DFT results

compound; space group; theory; remark; result
NaLaSeS; C2/m; DFT (r2SCAN); -; "unit cell volume 432.4 Å³; number of atoms in the cell 16"
cobalt digermanide; P-62m; DFT (r2SCAN); -; "unit cell volume 126.9 Å³; number of atoms in the cell 9"
BaYIn; P4/nmm; DFT (r2SCAN); -; "conventional cell volume 232.9 Å³; number of formula units Z 2"
defect stannite zinc gallium selenide; -; HSEsol; -; "unit cell volume 326.6 Å³; number of atoms in the cell 14"
B2 PdAl; -; DFT (PBE); -; "volume of the conventional unit cell 29.34 Å³; number of formula units Z 1; volume per atom 14.67 Å³"
cubic antiperovskite Ba3NSb; Pm-3m; MACE-MPA-0+D3(BJ) (machine-learned potential); -; "conventional cell volume 162.3 Å³; number of atoms in the cell 5"
Ba2PdF6; Cmce; r2SCAN+rVV10; -; "unit cell volume 645.8 Å³; number of formula units Z 4"
Ba2CaCuMn2F14; C2/c; r2SCAN+U; -; "volume of the unit cell 1094 Å³; number of formula units Z 4; volume per atom 13.68 Å³"
selenium(IV) oxide; P4_2/mnm; rev-vdW-DF2; -; cell volume (Z = 2) 72.08 Å³
AlB2-type ZrB2; P6/mmm; DFT (PBEsol); -; "conventional cell volume 30.23 Å³; number of formula units Z 1"
HfPtS3Se; Pm; PET-OMAD-S+D3(BJ) (machine-learned potential); doubtful: it relaxed to a cell whose proportions differ from the given one's by over 8%; volume of the unit cell (Z = 1) 113.9 Å³
Ge3S2Se; P-3m1; AM05; -; "unit cell volume (6 atoms) 122.7 Å³; volume per atom 20.45 Å³"
Ba3P2F4; C222; r2SCANh; -; "conventional cell volume 843.1 Å³; number of atoms in the cell 36"
sodium uranium nitride (Na2UN3); C2/m; DFT (r2SCAN); -; conventional cell volume (Z = 4) 348.2 Å³
Ag16In16PSe15S15At; P1; HSEsol; -; "unit cell volume 1645 Å³; number of formula units Z 1"
barium strontium tin oxide (Ba4SrSn3O12); Im-3m; DFT (r2SCAN); -; conventional cell volume (40 atoms) 624.8 Å³
potassium lithium bromide (K3LiBr4); R-3c; r2SCAN+rVV10; -; "cell volume V (hexagonal axes) 1546 Å³; number of formula units Z 6"
In5GaAlAs7; R3m; PET-MAD-S 1.6 (machine-learned potential); -; "unit-cell volume (hexagonal axes, 42 atoms) 911.4 Å³; volume per atom 21.70 Å³"
K2MgGeO4; Pca21; DFT (r2SCAN); -; "unit-cell volume 984.3 Å³; number of formula units Z 8; volume per atom 15.38 Å³"
HgZnSe2; R3m; PBE+D3(BJ); -; "volume of the conventional unit cell (hexagonal axes) 313.9 Å³; number of atoms in the cell 12"
hafnium palladium silicide (HfPdSi); Pnma; PET-OMAD-S (machine-learned potential); -; "cell volume 189.3 Å³; number of atoms in the cell 12; volume per atom 15.77 Å³"
C12H6N2O2S; P2_1/c; r2SCAN+D3(BJ); -; "volume of the unit cell (Z = 4) 986.9 Å³; volume per atom 10.73 Å³"
MgCd5S3Se3; P3m1; DFT (PBE); -; cell volume (12 atoms) 329.2 Å³
tungsten trisulphide; P-1; rVV10; -; "conventional cell volume 160.5 Å³; number of atoms in the cell 8"